Computed values

1. amorphous In75Hf25 oxide: r2SCAN+rVV10 (remark: a learned potential made the glass) harmonic cV at 100 K 0.151 J/g·K, harmonic cV at 150 K 0.217 J/g·K, harmonic cV at 200 K 0.267 J/g·K, harmonic cV at 250 K 0.304 J/g·K, harmonic cV at 300 K 0.330 J/g·K, harmonic cV at 400 K 0.362 J/g·K
2. amorphous Ta50Zr30La20 oxide: r2SCAN+rVV10 (remark: a learned potential made the glass) harmonic cV at 100 K 0.144 J/g·K, harmonic cV at 150 K 0.212 J/g·K, harmonic cV at 200 K 0.264 J/g·K, harmonic cV at 250 K 0.303 J/g·K, harmonic cV at 300 K 0.331 J/g·K, harmonic cV at 400 K 0.368 J/g·K
3. 71SiO2·29BaO glass: r2SCAN+rVV10 (remark: a learned potential made the glass) harmonic cV at 100 K 0.224 J/g·K, harmonic cV at 150 K 0.318 J/g·K, harmonic cV at 200 K 0.394 J/g·K, harmonic cV at 250 K 0.455 J/g·K, harmonic cV at 300 K 0.506 J/g·K, harmonic cV at 400 K 0.583 J/g·K
4. Si72H28 glass (at.%, 2.260 g/cm3): r2SCAN+rVV10 (remark: a learned potential made the glass) harmonic cV at 100 K 0.311 J/g·K, harmonic cV at 150 K 0.483 J/g·K, harmonic cV at 200 K 0.626 J/g·K, harmonic cV at 250 K 0.736 J/g·K, harmonic cV at 300 K 0.817 J/g·K, harmonic cV at 400 K 0.922 J/g·K